Calculated properties

tricalcium dinitride [P6₃/mmc, No. 194] was studied in LDA, where its electron effective mass equals 0.27 electron masses.

NaSrCu2ScTiS6 [P21] was studied in r²SCAN+rVV10, where its formation energy equals -1.6 eV per atom.

BaLi₂AgZn [I4mm, No. 107] was studied in PBEsol, where its bulk modulus equals 25 GPa.

The (010) surface of Ti6N5 [C2/m] (ending in half a plane of Ti2N over Ti2N2) was studied in r2SCAN, where its tensile surface stress averaged over directions equals 1.4 N/m.